Calculated properties

rhombohedral tungsten disulphide by PET-MAD-S 1.6+D3(BJ) (machine-learned potential) -> volume of the conventional unit cell (hexagonal axes) 160.9 Å³, number of formula units Z 3, volume per atom 17.88 Å³
ReRuRhGe (#216) by DFT-PBEsol -> unit cell volume 225.8 Å³, number of atoms in the cell 16, volume per atom 14.11 Å³
Ti2AgCu (#99) by r²SCAN+D3(BJ) -> unit-cell volume 60.55 Å³, number of formula units Z 1
Ti5Ta (#2) by DFT-r2SCAN -> unit-cell volume (Z = 1) 104.2 Å³